First-principles data

| compound | symmetry | lab value | method | result |
|---|---|---|---|---|
| NiAgAu4 | P4/mmm | - | DFT (r2SCAN) | volumetric mass density 16.2 g/cm3 |
| rhombohedral Fe1 La2 O6 Sn1 | R-3, #148 | - | r2SCAN+U | volumetric mass density 6.91 g/cm3 |
| Pd$_{5}$AgHg$_{2}$ | P4/mmm, tetragonal | - | DFT (r2SCAN) | volumetric mass density 13.10 g/cm3; energy above the convex hull of competing phases 10 meV/atom; crystal binding energy relative to isolated atoms 3.21 eV per atom; density of states at the Fermi level 0.28 per eV per atom |
| Ti$_{8}$Al | Cmcm, orthorhombic | - | DFT (r2SCAN) | volumetric mass density 4.45 g/cm3; energy above the convex hull of competing phases 24 meV/atom; crystal binding energy relative to isolated atoms 4.67 eV per atom; density of states at the Fermi level 0.83 per eV per atom |
| ZnAl$_{2}$S$_{4}$ | I$\bar{4}$, tetragonal | ZnAl2S4 (wurtzite, P63mc): density = 2.65 g/cm³ (experimental density) | DFT (r2SCAN) | volumetric mass density 2.81 g/cm3; energy above the convex hull of competing phases -23 meV/atom; crystal binding energy relative to isolated atoms 4.12 eV per atom |
| LuInSe$_{2}$ | R$\bar{3}$m, rhombohedral | - | DFT (r2SCAN) | volumetric mass density 6.76 g/cm3; crystal binding energy relative to isolated atoms 4.38 eV per atom |
| MgCdHg4S2Se4 | P1 | - | DFT-PBEsol | volumetric mass density 6.751 g/cm3; average nearest-neighbor distance 2.543 Å; cell length a 7.346 Å; cell length b 7.349 Å; unit cell dimension c 7.349 Å; ⟨d$_{NN}$⟩ (Hg site, 4-fold coordination) 2.614 Å |
| NbS | P$\bar{6}$m2, hexagonal | - | DFT (r2SCAN) | volumetric mass density 6.64 g/cm3; energy above the convex hull of competing phases 83 meV/atom; crystal binding energy relative to isolated atoms 5.76 eV per atom; density of states at the Fermi level 0.63 per eV per atom |